1. LuNiSn [Pnma]: r²SCAN cell volume (Z = 4) 230.3 Å³
2. MnPdNi<sub>2</sub> intermetallic [P4/mmm, no. 123]: r2SCAN-L cell volume 50.50 Å³, number of atoms in the cell 4, volume per atom 12.63 Å³
3. aluminium thiophosphate [I-4, no. 82]: TPSS cell volume 280.1 Å³, number of atoms in the cell 12
4. normal spinel Mg2TiO4 [Fd-3m]: rigid-ion Morse (force field) cell volume (Z = 8) 605.4 Å³
5. ordered Ge<sub>1.5</sub>Sn<sub>1.5</sub>C [R3m, no. 160]: HSE03 cell volume (hexagonal axes, 24 atoms) 475.6 Å³
6. W<sub>3</sub>SeS<sub>4</sub>Te [Cm, no. 8]: rev-vdW-DF2 cell volume (Z = 2) 356.8 Å³, volume per atom 19.82 Å³
7. MnBN<sub>2</sub> [P-6m2, no. 187]: LDA cell volume 45.80 Å³, number of atoms in the cell 4
8. ordered Sr<sub>2</sub>MgW<sub>0.8</sub>Mo<sub>0.2</sub>O<sub>6</sub> [P-1, no. 2]: r²SCAN cell volume (50 atoms) 617.5 Å³
9. Si<sub>2</sub>BAs [P-4, no. 81]: r²SCAN cell volume 519.4 Å³, number of atoms in the cell 32
10. Ru<sub>7</sub>Pt intermetallic [Fmm2, no. 42]: r²SCAN cell volume 438.1 Å³, number of formula units Z 4
11. Pb<sub>3</sub>ZnSSe<sub>3</sub> [R3m, no. 160]: rev-vdW-DF2 cell volume (hexagonal axes) 782.5 Å³, number of atoms in the cell 24
12. TiNbRu<sub>2</sub> intermetallic [P4/mmm, no. 123]: PBEsol cell volume 58.94 Å³, number of formula units Z 1